Computed values

Compound, Symmetry, Functional, Result
Br6 Cs2 In1 Na1, Fm-3m, PBEsol, unit-cell volume 1359 Å³; number of formula units Z 4
KMgF3 fluoroperovskite, -, LDA, cell volume (Z = 1) 61.08 Å³
Cd2 Ge1 Se4, I-42m, HSE06, unit-cell volume (14 atoms) 406.4 Å³
Ca1 O9 Sn4, C2, HSE06, unit cell volume 421.6 Å³; number of formula units Z 2